Calculated properties

TaMnSb (F-43m) was studied in r²SCAN, where its unit cell volume (Z = 4) equals 220.2 Å³.